Calculations on the (21-1) surface of TiV5 (C2/m) with r²SCAN yield a surface energy of 2.22 J/m2.
Calculations on L11 PtCu (R-3m) (at 600 K) with r²SCAN yield a cubic forces at classical thermal displacements percent of harmonic of 25, a four phonon percent of heat carrying phonons scattering of 16 and a tunnelling percent of conductivity of 4.
Calculations on Rb2TiTeO6 (R3) with r²SCAN yield a computed band gap of 2.73 eV.
Calculations on Cs3Tl2NpBr9 (P-3m1) with r2SCAN+rVV10 yield a volume of 43.0 Å³/atom.
With r2SCAN+SOC, we obtain for ammonium beryllium phosphate (Pna2_1) a valence spin splitting of 0.00 meV and a conduction spin splitting of 0.00 meV.
With DD-RSH-CAM, we obtain for Sr-site Li (Li_Sr) in tetragonal Sr2ZnMoO6 a transition level above valence band (+1/-1) of 2.03 eV and a transition level below conduction band (+1/-1) of 2.67 eV.
Calculations on YSc3(BO3)4 (P-1) with r²SCAN yield an electron Frohlich coupling of 4.03, an electron polaron binding of 315 meV, an electron polaron mass of 4.6 m_e and a mean longitudinal polar phonon of 74 meV.
With r²SCAN, we obtain for Ti9Co2Ru18B8 (P4/mbm) a magnetic moment of 0.17 μB/atom.
With PET-MAD-S 1.6 (machine-learned potential), we obtain for Sr2TlGa3P4 (Cm) a transverse speed of sound in a polycrystal of 2.896 km/s and an elastic Debye temperature of 331.5 K.
With r²SCAN, we obtain for Y5Ir2Ga (I4/mcm) a net spin moment (with spin-orbit coupling) of 0.43 μB per formula unit.
With r²SCAN, we obtain for Li3TcH6 (Pnnm) a wavelength (dip in reflectance) of 450 nm and a reflectance (dip in reflectance) of 19 %.
With HSE06+SOC, we obtain for In0.6875Al0.3125As0.75P0.25/In0.9375Ga0.0625P (substrate: InP(001)) an electron barrier from the first layer into the second of -0.071 eV, a hole barrier from the first layer into the second of 0.201 eV, a computed first layer's gap of 1.236 eV and a computed second layer's gap of 1.365 eV.
With r²SCAN, we obtain for Sc4Nb2Ga3C3 (C2/c) a band centre from the Fermi level (filled shells, Ga 4p) of -2.20 eV, an electrons per atom (filled shells, C 2p) of 3.3 and a band centre from the Fermi level (filled shells, C 2p) of -3.05 eV.
Calculations on a-Se60Ge30Sb10 with r2SCAN+rVV10 (remark: a learned potential made the glass) yield a harmonic heat capacity (500 K) of 0.301 J/(g K) and a harmonic heat capacity (600 K) of 0.303 J/(g K).
With HSE06, we obtain for Cd2La2Sb2N (I4/mmm) a bulk modulus of 58 GPa.
With r²SCAN, we obtain for Ag3GeF9 (C2/c) an electron effective mass of 7.40 m_e.
Calculations on Cs2KCr2Br7 (I4/mmm) with r2SCAN+U+rVV10 yield a states at the Fermi level of 0.18 per eV per atom.
With r²SCAN, we obtain for actinium phosphide (P6_3/mmc) a formation energy of -1.71 eV/atom.
Calculations on 6H-perovskite Ba3NiRu2O9 with r2SCAN+U and PBEsol+U yield a strongest infrared line of 630 cm-1, a strongest infrared line's intensity of 3808 km/mol, a total infrared intensity of 12956 km/mol and a highest polar longitudinal frequency of 708 cm-1.
Calculations on Ru2HfIn (P4/mmm) with r²SCAN yield a permittivity at 633 nm (ε1) of 14 and a permittivity at 633 nm (ε2) of 16.
Calculations on Cu13Al3 (Amm2) with r²SCAN yield a shear modulus of 47 GPa and a Young's modulus of 127 GPa.
With r²SCAN, we obtain for Ru5InSi4 (P4/mmm) a resistivity times mean free path along worst axis of 31.8 ×10⁻¹⁶ Ω m².
Calculations on TiWRhAl3 (Amm2) with PBEsol yield a density of states within about 0.2 eV of the Fermi level of 0.590 states/eV per atom, a shear modulus (Hill average) of 71.98 GPa, a Young's modulus (Hill average) of 189.0 GPa, a Drude plasma energy (mean over directions) of 3.022 eV, a resistivity times mean free path, ρλ (mean over directions) of 18.20 10⁻¹⁶ Ω m² and a Poisson's ratio (Hill average) of 0.313.
With r2SCAN+U, we obtain for lithium nickel fluorosulfate (P-1) an electron effective mass of 30.00 m_e.